{"compound": "Fe2In3", "space_group": "No. 164", "method": "DFT-PBEsol", "remark": "another spin order may be lower", "net moment [μB/formula unit]": 4.27}
{"compound": "CrPd3Cu3", "space_group": "No. 176", "method": "DFT (r2SCAN)", "remark": "not the ground state", "net moment [μB/formula unit]": 4.06}
{"compound": "WO(PO4)", "space_group": "No. 19", "method": "r2SCAN+U", "net moment [μB/formula unit]": 1.00}
{"compound": "ReSbOF9", "space_group": "P21/c", "method": "r2SCAN+rVV10", "net moment [μB/formula unit]": 0.00}
{"compound": "CsKTeI4", "space_group": "No. 2", "method": "DFT (r2SCAN)", "net moment [μB/formula unit]": 0.00}
{"compound": "GeRuO4", "space_group": "No. 109", "method": "hybrid DFT (HSE06)", "net moment [μB/formula unit]": 0.00}
{"compound": "Zr6O", "space_group": "No. 162", "method": "DFT (r2SCAN)", "net moment [μB/formula unit]": 0.00}
{"compound": "InSnSbO6", "space_group": "P42nm", "method": "DFT (r2SCAN)", "net moment [μB/formula unit]": 0.00}
{"compound": "Cu4Mn4PAs3", "space_group": "No. 38", "method": "DFT-PBEsol", "remark": "not the ground state; doubtful", "net moment [μB/formula unit]": 11.04}
{"compound": "Ca2RhCu3", "space_group": "No. 166", "method": "DFT (r2SCAN)", "net moment [μB/formula unit]": 0.00}
{"compound": "Cu2MnTiO6", "space_group": "No. 2", "method": "r2SCAN+U", "net moment [μB/formula unit]": 0.00}
{"compound": "CaNbSi2O7", "space_group": "No. 5", "method": "DFT (r2SCAN)", "net moment [μB/formula unit]": 1.00}
{"compound": "Y3Ga3Al2O12", "space_group": "No. 230", "method": "DFT (r2SCAN)", "net moment [μB/formula unit]": 0.00}
{"compound": "Na2ZnPtO4", "space_group": "No. 13", "method": "DFT (r2SCAN)", "net moment [μB/formula unit]": 0.00}
{"compound": "Co2VO5", "space_group": "No. 12", "method": "r2SCAN+U", "net moment [μB/formula unit]": 0.00}
{"compound": "rock salt indium nitride", "space_group": "No. 225", "method": "r2SCAN+rVV10", "net moment [μB/formula unit]": 0.00}
{"compound": "TaVSSe3", "space_group": "No. 156", "method": "DFT (LDA)", "net moment [μB/formula unit]": 0.00}
{"compound": "half-Heusler NbIrGe", "space_group": "F-43m", "method": "DFT (r2SCAN)", "net moment [μB/formula unit]": 0.00}
{"compound": "V4SeS3", "space_group": "No. 25", "method": "DFT (r2SCAN)", "net moment [μB/formula unit]": 0.00}
{"compound": "cesium hexafluoroarsenate (CsAsF6)", "space_group": "No. 148", "method": "r2SCAN+rVV10", "net moment [μB/formula unit]": 0.00}
{"compound": "Ga4Al2O9", "space_group": "No. 12", "method": "DFT (r2SCAN)", "net moment [μB/formula unit]": 0.00}
{"compound": "BaRu2Sb2S", "space_group": "No. 123", "method": "DFT-PBEsol", "remark": "another spin order may be lower", "net moment [μB/formula unit]": 1.34}
{"compound": "Mn3Cr3S8", "space_group": "No. 166", "method": "DFT (r2SCAN)", "net moment [μB/formula unit]": 13.00}
{"compound": "TiTa3N6", "space_group": "F222", "method": "DFT (r2SCAN)", "net moment [μB/formula unit]": 0.00}